DFT results

According to PET-OMat-S (machine-learned potential), In3Cu2 [P-3m1] has a unit-cell volume of 100.4 Å³ and a number of formula units Z of 1.
According to SevenNet-0 (machine-learned potential), IrSbTe [P2_13] has a volume of the conventional unit cell (12 atoms) of 273.7 Å³.